Computed values

| formula | space group | case | functional | result |
|---|---|---|---|---|
| ordered Hf₀.₅Zr₀.₅V₃Ge₂ | Amm2 | biaxially strained by -1.2% in the (001) plane | PBEsol | E(ε) − E(0) 4.335 meV atom⁻¹; average in-plane stress (tensile positive) -3.682 GPa |
| B20 cobalt monosilicide | - | +2% [111] uniaxial strain, lateral dimensions fixed | MACE-MPA-0 (machine-learned potential) | E(ε) − E(0) 5.504 meV atom⁻¹; σ_uniaxial (tensile > 0) 7.954 GPa |